DFT results

Zr3C2Po (P63/mmc) was studied in r²SCAN, where its cell volume (12 atoms) equals 203.5 Å³ and its volume per atom equals 16.96 Å³.
LaIr3Si2 (P6/mmm) was studied in r²SCAN, where its unit-cell volume equals 100.8 Å³, its number of atoms in the cell equals 6 and its volume per atom equals 16.79 Å³.
TaSe2 (R-3m) was studied in rVV10, where its volume of the conventional unit cell (hexagonal axes, Z = 3) equals 209.2 Å³.
Within PBEsol, RuGa2 (P4/mmm) is found to have a unit cell volume of 49.68 Å³ and a number of atoms in the cell of 3.